First-principles data

According to r2SCAN meta-GGA, FeCoP2 in Pmn21, No. 31 has a mean Bader basin volume (Fe) of 9.2 Å³, a mean Bader basin volume (Co) of 9.4 Å³ and a mean Bader basin volume (P) of 13.0 Å³. At the r2SCAN+rVV10 level, ThSe4Br6 in P-1 shows a mean Bader basin volume (Th) of 21.3 Å³, a mean Bader basin volume (Se) of 26.6 Å³ and a mean Bader basin volume (Br) of 38.5 Å³. At the r2SCAN meta-GGA level, BaPt2In5 in Immm shows a mean Bader basin volume (Ba) of 28.1 Å³, a mean Bader basin volume (Pt) of 26.9 Å³ and a mean Bader basin volume (In) of 22.8 Å³. At the r2SCAN meta-GGA level, La2RuGe2 in C2/m, No. 12 shows a mean Bader basin volume (La) of 24.6 Å³, a mean Bader basin volume (Ru) of 21.5 Å³ and a mean Bader basin volume (Ge) of 24.2 Å³. At the r2SCAN+rVV10 level, 3R-Ta2CS2 in R-3m, No. 166 shows a mean Bader basin volume (Ta) of 11.3 Å³, a mean Bader basin volume (C) of 11.8 Å³ and a mean Bader basin volume (S) of 22.6 Å³. According to r2SCAN+rVV10, Sc5ZrSb6 in C2/m, No. 12 has a mean Bader basin volume (Sc) of 12.2 Å³, a mean Bader basin volume (Zr) of 16.1 Å³ and a mean Bader basin volume (Sb) of 37.2 Å³. At the r2SCAN meta-GGA level, TaCo2Zn in Fm-3m, No. 225 shows a mean Bader basin volume (Ta) of 13.7 Å³, a mean Bader basin volume (Co) of 13.0 Å³ and a mean Bader basin volume (Zn) of 11.7 Å³. According to r2SCAN+U, MnWF6 in R-3, No. 148 has a mean Bader basin volume (Mn) of 10.0 Å³, a mean Bader basin volume (W) of 11.3 Å³ and a mean Bader basin volume (F) of 15.5 Å³. At the r2SCAN+U level, Ba3Mn2PtO9 in R-3m, No. 166 shows a mean Bader basin volume (Ba) of 22.0 Å³, a mean Bader basin volume (Mn) of 6.7 Å³, a mean Bader basin volume (Pt) of 12.5 Å³ and a mean Bader basin volume (O) of 12.2 Å³. At the r2SCAN+rVV10 level, Cs2RbHgCl5 in Cmc21, No. 36 shows a mean Bader basin volume (Cs) of 37.7 Å³, a mean Bader basin volume (Rb) of 28.9 Å³, a mean Bader basin volume (Hg) of 22.1 Å³ and a mean Bader basin volume (Cl) of 34.6 Å³. At the r2SCAN meta-GGA level, Sr2Mg4Au3In in P-4m2 shows a mean Bader basin volume (Sr) of 21.2 Å³, a mean Bader basin volume (Mg) of 8.2 Å³, a mean Bader basin volume (Au) of 44.8 Å³ and a mean Bader basin volume (In) of 36.4 Å³. At the r2SCAN meta-GGA level, ordered In0.5Ga3.5Sn in Cmmm, No. 65 shows a mean Bader basin volume (In) of 23.9 Å³, a mean Bader basin volume (Ga) of 20.1 Å³ and a mean Bader basin volume (Sn) of 30.2 Å³.